Calculations on FeRhF8 [C2/m] with r2SCAN+U yield a unit-cell volume (Z = 4) of 618.4 Å³.

With PET-OMat-S (machine-learned potential), we obtain for TlInMnSnI6 [R3] a unit-cell volume (hexagonal axes, 30 atoms) of 1253 Å³ and a volume per atom of 41.76 Å³.

Calculations on KLiPt [P4/nmm, no. 129] with r2SCAN+rVV10 yield a unit-cell volume of 136.5 Å³ and a number of atoms in the cell of 6.

With PET-OMat-S (machine-learned potential), we obtain for NaZnAs [P4/nmm, no. 129] a unit-cell volume of 125.7 Å³ and a number of formula units Z of 2.

Calculations on RhAgNiAl5 [P3m1, no. 156] with MACE-MPA-0 (machine-learned potential) yield a unit-cell volume of 123.6 Å³, a number of formula units Z of 1 and a volume per atom of 15.44 Å³.

Calculations on antimony selenobromide [P3m1, no. 156] with rVV10 yield a unit-cell volume of 91.63 Å³, a number of formula units Z of 1 and a volume per atom of 30.54 Å³.

Calculations on In6GaB3P4As6 [C2] with r2SCAN yield a unit-cell volume of 874.4 Å³ and a number of atoms in the cell of 40.

With r2SCAN, we obtain for Sr3Pd13Sb2 [P4/mmm, no. 123] a unit-cell volume (Z = 1) of 338.0 Å³ and a volume per atom of 18.78 Å³.